Simulation summary

C$_{30}$H$_{28}$N$_{2}$O$_{14}$Zn$_{3}$ in P$\bar{1}$, triclinic by r2SCAN+rVV10 => electron mass (at 8° from [110]) 13 m_e
Na3Cu2IrO6 in C2/m by r²SCAN => electron mass (along a) 0.59 m_e, electron mass (along b) 0.70 m_e